{"formula": "ordered Ge0.4Si0.6C", "sg": "R3m", "xc": "rev-vdW-DF2", "unit cell volume (hexagonal axes) [Å³]": 360.5, "number of atoms in the cell": 30}
{"formula": "Ba6As2NTe", "sg": "P2_1/c", "xc": "r²SCAN+rVV10", "unit cell volume (Z = 2) [Å³]": 736.4}